Rh2WO6 [P-31m] was studied in DFT-r2SCAN, where its K_0 equals 272 GPa.

tetragonal YbRu2Ge2 [#139] was studied in DFT-r2SCAN, where its orbital-resolved DOS at E_F for Yb 5d (eV⁻¹ per Yb atom) equals 0.37, its orbital-resolved DOS at E_F for Yb 4f (eV⁻¹ per Yb atom) equals 3.29, its orbital-resolved DOS at E_F for Ru 4d (eV⁻¹ per Ru atom) equals 0.73, its orbital-resolved DOS at E_F for Ge 4s (eV⁻¹ per Ge atom) equals 0.030 and its orbital-resolved DOS at E_F for Ge 4p (eV⁻¹ per Ge atom) equals 0.18.

Within DFT-r2SCAN, rhombohedral LaRh(BO3)2 [#148] is found to have a stiffness matrix element C15 of -20.1 GPa.

Co4Ni [Immm] was studied in PET-OMat-S (machine-learned potential), where its enthalpy of formation equals 0.01 eV/atom.

monoclinic YScO2(O2) [#8] was studied in DFT-r2SCAN, where its phonon cutoff frequency equals 923 cm^-1, its maximum longitudinal phonon frequency at the Gamma point equals 923 cm^-1, its arithmetic mean of the phonon frequencies equals 368 cm^-1, its Θ_D from the first moment of the phonon DOS equals 707 K, its width of the widest forbidden frequency range between phonon bands equals 266 cm^-1 and its zero-point energy correction equals 68.5 meV/atom.

CsMnO4 [Pnma] was studied in DFT-r2SCAN, where its Cs RMS displacement per axis at 0 K equals 0.051 angstrom, its Mn RMS displacement per axis at 0 K equals 0.053 angstrom and its O RMS displacement per axis at 0 K equals 0.082 angstrom.

triclinic Nb5Au [#2] was studied in DFT-HSE06, where its volume equals 17.8 Å³/atom.

Interstitial Si in Al4SiC4 [P63mc] (in the growth that favours it most) was studied in r²SCAN with HSE06 band edges (remark: further charges may be stable), where its E_f(q = +2, E_F = E_VBM) equals 1.07 eV, its E_f(q = +1, E_F = E_VBM) equals 2.92 eV and its E_f(q = 0, E_F = E_VBM) equals 4.83 eV.

Within DFT-r2SCAN, hexagonal YFeNi4 [#187] is found to have a reflectance at a wavelength of 450 nm of 59 %, a reflectance at a wavelength of 550 nm of 62 %, a reflectance at a wavelength of 633 nm of 63 % and a reflectance at a wavelength of 650 nm of 63 %.

Within DFT-r2SCAN, monoclinic Y5Ru [#12] is found to have an orbital-resolved DOS at E_F for Y 4d (eV⁻¹ per Y atom) of 0.73 and an orbital-resolved DOS at E_F for Ru 4d (eV⁻¹ per Ru atom) of 0.25.

Within DFT-r2SCAN, InGa8Al2 [C2/m] is found to have a bandwidth of hyperbolic dispersion of 0.00 eV and an average interband ε₂ between 800 and 2500 nm of 85.

Within DFT-r2SCAN, tetragonal ScAgBi2 [#123] is found to have a DOS at the Fermi level (SOC included) of 0.59 per eV per atom.

Within DFT-HSE06, P-4m2 Ga2AsP(100) [zincblende (110)] on Fd-3m Ge(110) (remark: not checked against measurements) is found to have a valence band offset ΔE_v (positive if lower in Ge) of -0.76 eV and a conduction band offset ΔE_c (positive if lower in Ge) of 0.29 eV.

Within HSE03, a Ga-for-In substitution in Bi2Te3-type In2Te3 (1-in-14 replacement) is found to have an electronic density of states near the Fermi level (within about 0.4 eV) of 0.265 states/eV per atom.

Within DFT-r2SCAN, orthorhombic RbSiH5 [#46] is found to have a distance to the convex hull of 38 meV/atom, an E_coh of 2.57 eV/atom and a density of 2.08 g/cm³.

Within DFT-r2SCAN, trigonal TaV3Ga2C2 [#156] is found to have a total m_s (with SOC) of 0.40 μB per formula unit.

A neutral Ni vacancy in hexagonal LaScNiP2 [#186] (simulation box of 30 atoms) was studied in DFT-r2SCAN, where its average displacement of first-nearest-neighbor atoms away from the defect site equals -0.005 angstrom and its maximum atomic displacement in the host lattice equals 0.148 angstrom.

Within r²SCAN+rVV10, rock-salt YS [#225] is found to have a cohesion energy of 6.02 eV/atom.

tetragonal La2Au4InGe3 [#115] was studied in DFT-r2SCAN, where its enthalpy of formation equals -0.67 eV/atom.

amorphous aluminum silicon oxynitride (Al0.5Si0.5O0.7N0.7) was studied in r²SCAN+rVV10 (remark: a learned potential made the glass), where its ⟨Z*⟩ of Al equals 2.80 e, its ⟨Z*⟩ of N equals -2.28 e, its ⟨Z*⟩ of O equals -1.97 e and its ⟨Z*⟩ of Si equals 3.16 e.

tetragonal BiPtScO6 [#102] (temperature: 300 K) was studied in DFT-r2SCAN, where its wavenumber below which modes carry 50% of the heat in a polycrystal with 100 nm grains equals 79 cm^-1 and its wavenumber below which modes carry 90% of the heat in a polycrystal with 100 nm grains equals 179 cm^-1.

Within DFT-r2SCAN, LaYPdZn [Amm2] is found to have a zz component of the La electric-field-gradient tensor in its principal axis system of -3.84 ×10²¹ V/m², a La-site field-gradient asymmetry parameter of 0.19, a La quadrupolar coupling constant C_Q (absolute value) of 19.1 MHz, a highest La NQR frequency of 4.09 MHz, a zz component of the Y electric-field-gradient tensor in its principal axis system of 2.27 ×10²¹ V/m² and an Y-site field-gradient asymmetry parameter of 0.18.

Within HISS, Sr2NbO4 [I4/mmm] (at 5 GPa) is found to have a wavenumber of the lowest-lying optical phonon at the Brillouin zone centre (negative if imaginary) of 104.8 cm^-1.

monoclinic Pd2Cu5Au2 [#12] was studied in DFT-r2SCAN, where its n(Pd 4d) per atom summed over filled states equals 9.5, its occupied Pd 4d band centre relative to E_F equals -2.66 eV, its n(Cu 3d) per atom summed over filled states equals 9.8, its occupied Cu 3d band centre relative to E_F equals -2.51 eV, its n(Au 5d) per atom summed over filled states equals 9.7 and its occupied Au 5d band centre relative to E_F equals -4.76 eV.